Calculations on interstitial H in W7MoSe16 in P-6m2 (in the growth that favours it most) with r²SCAN+rVV10 with HSE06 band edges yield a formation energy with Fermi level in mid gap of 1.70 eV.

With r2SCAN, we obtain for InTi3 in Pm-3m an energy of formation of -0.19 eV/atom.